Simulation summary

Within r2SCAN, a (001)-oriented surface of CaReO4Cl·2H2O (Cmcm) (O-terminated, with CaReO2Cl beneath, from the bulk band edges) is found to have a surface electron affinity of 3.77 eV.